First-principles data

* PbS2O3 [Pbca]: HSE calculated layer band gap 4.91 eV
* ZrPt3 [I4/mmm], on the lattice of ZrAl3: SevenNet-0 (machine-learned potential) elastic constant C44 21.03 GPa, Poisson's ratio (Hill average) 0.404, longitudinal speed of sound in a polycrystal 3.709 km/s, transverse speed of sound in a polycrystal 1.486 km/s, elastic Debye temperature 192.3 K
* Ga2CrTe4 [P-3m1]: r2SCAN+rVV10 elastic constant (C11) 66.0 GPa, elastic constant (C12) 30.1 GPa, elastic constant (C13) 14.2 GPa, elastic constant (C33) 49.5 GPa, elastic constant (C14) 4.4 GPa
* Sr2SnBiAs [P21/m]: r2SCAN shifted to the HSE06 gap with spin–orbit coupling refractive index at 589 nm (along b) 3.78, refractive index at 589 nm (at 52° from a) 3.49, refractive index at 589 nm (at 36° from c) 4.49
* Cu4PdTa [F-43m, #216]: GGA-PBEsol bulk modulus 206 GPa
* TiSc2MnO6 [P21/c, #14]: r2SCAN+U bulk modulus 124 GPa
* IrO2 deposited on Si(110): r²SCAN interface energy -6.11 J/m²
* silver tetrachloropalladate(II) [Cmce, #64]: r²SCAN nearest neighbours (Pd–Cl) 2.32 Å, nearest neighbours (Ag–Cl) 2.63 Å